Calculations on CoAs [P63/mmc] with DFT (r2SCAN) yield a net moment of 0.00 μB per atom.

With hybrid DFT (HSE06), we obtain for AlRuO4 [P21/c] a theoretical least direct gap of 1.84 eV and a theoretical band gap with spin-orbit coupling of 1.76 eV.

With DFT (r2SCAN), we obtain for V2Rh6Ir [C2/m] an electrons per atom (filled shells, V 3d) of 3.8, a band centre from the Fermi level (filled shells, V 3d) of -2.29 eV, an electrons per atom (filled shells, Rh 4d) of 8.2, a band centre from the Fermi level (filled shells, Rh 4d) of -3.04 eV, an electrons per atom (filled shells, Ir 5d) of 7.8 and a band centre from the Fermi level (filled shells, Ir 5d) of -3.74 eV.

Calculations on Zr3Rh2Ag [P4/mmm] with DFT (r2SCAN) yield a reflectance (450 nm) of 30 %, a reflectance (550 nm) of 48 %, a reflectance (633 nm) of 65 % and a reflectance (650 nm) of 67 %.